[r²SCAN+D4] Y2OS2 (P21/c): cell volume (20 atoms) = 383.0 Å³, volume per atom = 19.15 Å³
[MACE-MPA-0 (machine-learned potential)] MnFeCo2As2 (Pmc21): unit cell volume (Z = 2) = 155.3 Å³, volume per atom = 12.95 Å³
[r²SCAN+rVV10] MgAu2F12 (P-4m2, no. 115): unit-cell volume (15 atoms) = 225.3 Å³
[PBEsol] La5LuF18 (P1, no. 1): unit cell volume (Z = 1) = 312.0 Å³
[r²SCAN+D3(BJ)] InBN2 (R3, no. 146): volume of the unit cell (hexagonal axes, 36 atoms) = 440.4 Å³, volume per atom = 12.23 Å³
[SevenNet-l3i5 (machine-learned potential)] AgSbS (Pnma, no. 62): unit cell volume (12 atoms) = 325.6 Å³, volume per atom = 27.13 Å³
[PBEsol] In5N2PAs2 (Imm2, no. 44): unit-cell volume = 433.8 Å³, number of atoms in the cell = 20
[PBE+D3(BJ)] WHfS3Te (P3m1, no. 156): volume of the conventional unit cell = 125.4 Å³, number of formula units Z = 1, volume per atom = 20.89 Å³
[r²SCAN] TiFe2BeSi2 (C2/m): unit cell volume (12 atoms) = 139.8 Å³
[r²SCAN+rVV10] EuBiO3 (P4/nmm, no. 129): unit cell volume = 159.7 Å³, number of formula units Z = 2, volume per atom = 15.97 Å³
[r²SCAN+D3(BJ)] CsPbICl2 (P4/mmm, no. 123): volume of the conventional unit cell = 203.0 Å³, number of atoms in the cell = 5, volume per atom = 40.60 Å³
[rVV10] SnO (Pmn21, no. 31): unit cell volume (4 atoms) = 78.81 Å³
[r²SCAN] FrNp3O9 (P2/m, no. 10): cell volume V (Z = 1) = 232.7 Å³
[PBEsol+SOC] SrPtAl6 (P4/mmm, no. 123): unit cell volume (Z = 1) = 157.4 Å³
[Stillinger-Weber (force field)] ordered Cd0.75Zn0.25Se (Pc, no. 7): cell volume V (16 atoms) = 422.0 Å³, volume per atom = 26.38 Å³
[PW91] MgO (Fm-3m, no. 225): volume of the unit cell = 78.31 Å³, number of atoms in the cell = 8
[r²SCAN] RbNaRhF6 (P312, no. 149): volume of the conventional unit cell (9 atoms) = 163.6 Å³, volume per atom = 18.18 Å³
[r²SCAN] Na5AuBr2Cl2 (C2/m, no. 12): cell volume V (Z = 2) = 488.8 Å³
[r²SCAN] Cr3NiN (P21/m): volume of the conventional unit cell = 111.6 Å³, number of formula units Z = 2
[PBEsol] Au3AlGa2O6 (C2/m, no. 12): cell volume V (24 atoms) = 279.7 Å³
[EAM (force field)] L12 PtNi3: unit cell volume (4 atoms) = 45.80 Å³
[r²SCAN+rVV10] KCu4Sb2Se2 (P4/mmm, no. 123): volume of the unit cell (9 atoms) = 185.9 Å³, volume per atom = 20.66 Å³
[EAM (force field)] TiAl2 (Cmmm): conventional cell volume = 205.5 Å³, number of formula units Z = 4
[r²SCAN] LaLu2TaO7 (Cmcm): unit cell volume (44 atoms) = 589.8 Å³
[SevenNet-l3i5 (machine-learned potential)] V2Ta3Mo2C7 (R3m, no. 160): volume of the unit cell (hexagonal axes) = 437.8 Å³, number of formula units Z = 3, volume per atom = 10.42 Å³
[r²SCAN] ZrPdAl (P-62c, no. 190): unit cell volume = 318.2 Å³, number of formula units Z = 6, volume per atom = 17.68 Å³
[PBE] LaNdH6 (R-3m, no. 166): volume of the unit cell (hexagonal axes, 24 atoms) = 245.2 Å³
[LDA] Ta3Sc2Zn (P4/mmm, no. 123): cell volume = 105.9 Å³, number of atoms in the cell = 6
[HSE06] YLuNb2O8 (C2, no. 5): volume of the unit cell (Z = 2) = 289.3 Å³, volume per atom = 12.05 Å³
[PBEsol+D3(BJ)] cubic GaSb: unit cell volume (8 atoms) = 225.3 Å³, volume per atom = 28.16 Å³
[optPBE-vdW] InGaNAs (Pmn21, no. 31): unit cell volume (8 atoms) = 157.3 Å³, volume per atom = 19.66 Å³
[PBE] Cs2SnCl2I4 (I4/mmm, no. 139): cell volume (18 atoms) = 780.2 Å³